Formula; Method; Remark; Nitride-surface TS energy for the helper-assisted pathway [eV]; Proportion of the nitride etch rate attributable to the co-reactant; Additive-assisted transition-state energy on oxide [eV]; log10 nitride ER (nm/min); log10 of the nitride selectivity
HF with added CF₃CO₂H (10000 Pa, 260 °C); PBE-D3; the pressure is the additive's, beside 1,000 Pa of HF; -0.64; 0.90; 0.03; 0.53; 3.83